Simulation summary

1. KMo4S8 (P-1): r²SCAN cell volume per atom 23.0 Å3/atom